Computed values

## orthorhombic PtZr [Cmcm, No. 63]
Meep, on r2SCAN results
polarization contrast ratio of the wire grid at a wavelength of 365 nm: 29.6 dB
TM transmittance of the wire grid at 365 nm: 65 %